Computed values

Ca2 Cu1 Fe1 O4 (No. 123)
functional: GGA-PBEsol
conventional cell volume (8 atoms): 92.81 Å³

BaSrIrCu (R3m)
functional: r²SCAN+rVV10
conventional cell volume (hexagonal axes, 12 atoms): 387.2 Å³

Ag1 Al1 Te4 Zn2 (No. 121)
functional: r²SCAN
conventional cell volume: 474.1 Å³
number of atoms in the cell: 16

Mo1 Sb1 (No. 187)
functional: GGA-PBE
conventional cell volume: 39.94 Å³
number of atoms in the cell: 2
volume per atom: 19.97 Å³

RuNiAl2 (Fm-3m)
functional: GGA-PBE
conventional cell volume: 205.1 Å³
number of atoms in the cell: 16

LaB6 (Pm-3m)
functional: PET-OMat-S (machine-learned potential)
conventional cell volume: 71.73 Å³
number of formula units Z: 1

Al2 Ba1 Zn2 (No. 139)
functional: GGA-PBEsol
conventional cell volume: 215.3 Å³
number of formula units Z: 2

Ba2 In1 Mg3 (No. 166)
functional: r²SCAN
conventional cell volume (hexagonal axes, Z = 3): 588.9 Å³
volume per atom: 32.72 Å³

Al3 Eu1 Mg1 (No. 119)
functional: HSE
conventional cell volume (10 atoms): 229.3 Å³

Sc5GeBi4 (I4/m)
functional: r²SCAN+rVV10
conventional cell volume (Z = 2): 511.2 Å³

Al5 As8 In3 (No. 81)
functional: HSE
conventional cell volume: 396.8 Å³
number of formula units Z: 1

Cu3 Ta4 (No. 191)
functional: mBEEF
conventional cell volume (7 atoms): 103.0 Å³

Ca3ZnO (Pm-3m)
functional: optB86b-vdW
conventional cell volume (Z = 1): 109.3 Å³

Ag1 Dy2 Rh1 (No. 225)
functional: r²SCAN
conventional cell volume: 342.7 Å³
number of formula units Z: 4

Ge1 Pt2 Si1 (No. 26)
functional: PET-OMat-S (machine-learned potential)
conventional cell volume: 128.7 Å³
number of formula units Z: 2
volume per atom: 16.09 Å³

tetragonal KN3 (I4/mcm)
functional: GGA-PBEsol
conventional cell volume: 259.1 Å³
number of atoms in the cell: 16
volume per atom: 16.19 Å³

Ba3 Ni1 O9 Sb2 (No. 186)
functional: r²SCAN+D4
conventional cell volume (Z = 2): 414.6 Å³
volume per atom: 13.82 Å³

Pd2AuBi (P4/mmm)
functional: r²SCAN
conventional cell volume (Z = 1): 73.48 Å³

C40 TaGe2
functional: MACE-MPA-0 (machine-learned potential)
conventional cell volume: 145.8 Å³
number of formula units Z: 3

Ni4 Pt1 Ru1 Si6 (No. 25)
functional: GGA-PBEsol
conventional cell volume (Z = 1): 145.6 Å³

As1 Ga3 N2 (No. 156)
functional: MACE-MPA-0 (machine-learned potential)
conventional cell volume (Z = 2): 179.9 Å³
volume per atom: 14.99 Å³

SrLa4P5 (Immm)
functional: r²SCAN+rVV10
conventional cell volume: 559.0 Å³
number of atoms in the cell: 20

ordered Zr0.2Ti0.8Te2 (No. 164)
functional: r²SCAN+D3(BJ)
conventional cell volume (15 atoms): 414.9 Å³

monazite LaPO4
functional: PET-OMATPES (a learned potential that was trained on r²SCAN), at its own relaxed structure and not DFT's
conventional cell volume: 306.7 Å³
number of formula units Z: 4

Bi2 Se3 Te1 Tl2 (No. 8)
functional: GGA-PBEsol
conventional cell volume: 479.6 Å³
number of formula units Z: 2

Ni1 O3 P1 (No. 160)
functional: AM05
conventional cell volume (hexagonal axes, 15 atoms): 170.9 Å³
volume per atom: 11.39 Å³

As3 Cd3 Cs1 K2 (No. 193)
functional: r²SCAN+rVV10
conventional cell volume (Z = 2): 560.7 Å³
volume per atom: 31.15 Å³

Ni1 Zn1 Zr2 (No. 123)
functional: TPSS
conventional cell volume (Z = 1): 68.31 Å³
volume per atom: 17.08 Å³

Cr2N (P-31m)
functional: SCAN
conventional cell volume: 91.17 Å³
number of atoms in the cell: 9

Br1 Cl1 S1 V2 (No. 164)
functional: r²SCAN+rVV10
conventional cell volume: 202.7 Å³
number of formula units Z: 2

MgZnSe2 (Cm)
functional: GGA-PBEsol
conventional cell volume: 388.0 Å³
number of atoms in the cell: 16
volume per atom: 24.25 Å³

Ge2 Hf1 O8 Sn1 (No. 47)
functional: PET-MAD-S 1.6 (machine-learned potential)
conventional cell volume: 129.6 Å³
number of formula units Z: 1
volume per atom: 10.80 Å³